compound  space group  functional  refractive index at long wavelengths  electronic permittivity  refractive index at 589 nm  birefringence at long wavelengths  birefringence at 589 nm  Abbe number
ErTaO4  C2/c, No. 15  r2SCAN shifted to the HSE06 gap  2.04  4.17  2.08  0.093  0.100  44